Simulation summary

crystal; theory; remark; result
cubic RbH(110)/cubic MgAl₂O₄(110), coincidence cell 2; r2SCAN+rVV10 with HSE06 band edges; -; "valence band offset Ev(RbH) − Ev(MgAl₂O₄) 2.22 eV; conduction band offset Ec(RbH) − Ec(MgAl₂O₄) -1.15 eV"
trigonal BaMg₂Sb₂(0001)/rhombohedral YOF(0001); r2SCAN+rVV10 with HSE06 band edges; -; "valence band offset Ev(BaMg₂Sb₂) − Ev(YOF) 4.30 eV; conduction band offset Ec(BaMg₂Sb₂) − Ec(YOF) -1.20 eV"
P-3m1 HfS2(0001) on Fm-3m GeTe(111); r2SCAN+rVV10 with HSE06 band edges; -; "valence band offset Ev(HfS₂) − Ev(GeTe) -1.88 eV; conduction band offset Ec(HfS₂) − Ec(GeTe) -0.32 eV"
tetragonal AgInS₂(101)/cubic Mg₂Si(110); r2SCAN+rVV10 with HSE06 band edges; -; "valence band offset Ev(AgInS₂) − Ev(Mg₂Si) -1.33 eV; conduction band offset Ec(AgInS₂) − Ec(Mg₂Si) -0.41 eV"
tetragonal Si₃Ge(112) [diamond structure (110)]/orthorhombic GdAlO₃(001); r2SCAN+rVV10 with HSE06 band edges; 4f levels left out; "valence band offset Ev(Si₃Ge) − Ev(GdAlO₃) 4.71 eV; conduction band offset Ec(Si₃Ge) − Ec(GdAlO₃) -1.30 eV"
R-3m Sr2NI(10-14) on F-43m TiNiSn(110); r2SCAN+rVV10 with HSE06 band edges; -; "valence band offset Ev(Sr₂NI) − Ev(TiNiSn) -1.68 eV; conduction band offset Ec(Sr₂NI) − Ec(TiNiSn) 0.52 eV"
cubic ZnTe(110)/cubic InAs(110), coincidence cell 2; r2SCAN+rVV10; this method missed its lab check; "valence band offset Ev(ZnTe) − Ev(InAs) -0.07 eV; conduction band offset Ec(ZnTe) − Ec(InAs) 1.48 eV"
tetragonal Si₃Ge(112) [diamond structure (110)]/SiC(110) (F4̄3m); r2SCAN+rVV10 with HSE06 band edges; -; "valence band offset Ev(Si₃Ge) − Ev(SiC) 1.67 eV; conduction band offset Ec(Si₃Ge) − Ec(SiC) 0.27 eV"
SiO₂(001) (P4₁2₁2)/cubic spinel ZnAl₂S₄(100); r2SCAN+rVV10 with HSE06 band edges; -; "valence band offset Ev(SiO₂) − Ev(ZnAl₂S₄) -1.86 eV; conduction band offset Ec(SiO₂) − Ec(ZnAl₂S₄) 2.28 eV"
β-Li₃Sb(110)/cubic BeSe(110); r2SCAN+rVV10 with HSE06 band edges; -; "valence band offset Ev(Li₃Sb) − Ev(BeSe) 1.86 eV; conduction band offset Ec(Li₃Sb) − Ec(BeSe) -0.445 eV"
cubic Ba₂MgWO₆(110)/tetragonal Si₃Ge(112) [diamond structure (110)]; r2SCAN+rVV10 with HSE06 band edges; -; "valence band offset Ev(Ba₂MgWO₆) − Ev(Si₃Ge) -3.89 eV; conduction band offset Ec(Ba₂MgWO₆) − Ec(Si₃Ge) -0.42 eV"
cubic La₂Hf₂O₇(110)/orthorhombic Ba₂ZnSb₂(110), coincidence cell 2; r2SCAN+rVV10 with HSE06 band edges; -; "valence band offset Ev(La₂Hf₂O₇) − Ev(Ba₂ZnSb₂) -4.07 eV; conduction band offset Ec(La₂Hf₂O₇) − Ec(Ba₂ZnSb₂) 1.22 eV"
tetragonal Si₃Ge(112) [diamond structure (110)]/cubic BaF₂(110); r2SCAN+rVV10 with HSE06 band edges; -; "valence band offset Ev(Si₃Ge) − Ev(BaF₂) 5.73 eV; conduction band offset Ec(Si₃Ge) − Ec(BaF₂) -2.28 eV"
Cc Cu2SiSe3(010) on Pnma BaCu2S2(100); r2SCAN+rVV10 with HSE06 band edges; -; "valence band offset Ev(Cu₂SiSe₃) − Ev(BaCu₂S₂) -0.28 eV; conduction band offset Ec(Cu₂SiSe₃) − Ec(BaCu₂S₂) -0.90 eV"
TiO₂(112) (I4₁/amd)/cubic SrTe(100); r2SCAN+rVV10 with HSE06 band edges; -; "valence band offset Ev(TiO₂) − Ev(SrTe) -3.06 eV; conduction band offset Ec(TiO₂) − Ec(SrTe) -1.67 eV"
rhombohedral Fe₂O₃(0001)/corundum-type Mg₄Nb₂O₉(0001); r2SCAN+rVV10 with HSE06 band edges; -; "valence band offset Ev(Fe₂O₃) − Ev(Mg₄Nb₂O₉) 1.13 eV; conduction band offset Ec(Fe₂O₃) − Ec(Mg₄Nb₂O₉) -0.676 eV"